Calculated properties

r²SCAN run on C2Mn3 [R-3c, rhombohedral], (10-11) surface plane, Mn-terminated, with C, Mn and C beneath finished: tensile surface stress averaged over directions = 1.0 N/m
r²SCAN run on Cd2Gd [P6/mmm, hexagonal], (10-10) surface plane, Cd-terminated, with Gd beneath finished: tensile surface stress averaged over directions = 0.9 N/m
r2SCAN+rVV10 run on BaOSnSr2 [P4/mmm, tetragonal], (001) surface plane, terminated by half a layer of Sr2O, with BaSn beneath finished: tensile surface stress averaged over directions = 0.6 N/m
r²SCAN run on InLa3O3 [C2/m, monoclinic], (100) surface plane, O-terminated, with In beneath finished: tensile surface stress averaged over directions = 0.3 N/m
r²SCAN run on charge-disproportionated calcium ferrate(IV), (10-1) surface plane, terminated by 2 O, with O beneath finished: tensile surface stress averaged over directions = 1.8 N/m
r²SCAN run on N3Sc2Zr [Immm, orthorhombic], (011) surface plane, terminated by half a layer of Zr, with N beneath finished: tensile surface stress averaged over directions = 0.7 N/m
r2SCAN+rVV10 run on C10H12CuN4O4 [P21/c], (010) surface, ending in H over C, H, C, H, C and N finished: tensile surface stress averaged over directions = 0.0 N/m
r²SCAN run on V4MoFe [P4/mmm], (110) surface, ending in V4MoFe over V4MoFe finished: tensile surface stress averaged over directions = 1.5 N/m
r²SCAN run on AgGaMgPd [F-43m, cubic], (110) surface plane, AgGaMgPd-terminated, with AgGaMgPd beneath finished: tensile surface stress averaged over directions = 2.0 N/m
r²SCAN run on NiPd3 [P4/mmm, tetragonal], (102) surface plane, Pd-terminated, with NiPd beneath finished: tensile surface stress averaged over directions = 1.8 N/m
r²SCAN run on BCo2Ta [P2_1/c, monoclinic], (011) surface plane, Co-terminated, with B beneath finished: tensile surface stress averaged over directions = 2.6 N/m
r²SCAN run on C15 Laves phase BaPd2 [Fd-3m], (100) surface, ending in half a plane of Pd over Ba finished: tensile surface stress averaged over directions = 1.3 N/m